| crystal | case | method | remark | result |
|---|---|---|---|---|
| corundum Al2O3 | diffusion of oxygen-site carbon via oxygen vacancies, charge state -2 | DFT (r2SCAN) | At the highest saddle the closed shell isn't the lowest electronic state; this method missed its lab check | migration barrier (in all three dimensions) 5.04 eV |
| GaAs | hafnium diffusing interstitially, charge state +1, unpaired electrons: 3 | hybrid DFT (HSE06) | The search reached its limit of time before it had tried every likely hop, so a lower path is likelier than usual; If the spin changes on the way, to 1 unpaired electrons, the barrier in r2SCAN could be as low as 0.88 eV | migration barrier (in all three dimensions) 1.87 eV |
| bixbyite Y2O3 | sodium diffusing interstitially, charge state +1 | RPA+ on HSE06's orbitals | this method missed its lab check | migration barrier (in all three dimensions) 1.13 eV |
| brannerite-type ZnV2O6 | vacancy-mediated zinc self-diffusion, ion charge: 2, path: the easiest | HSE06 on a learned potential's paths | - | migration barrier 0.69 eV |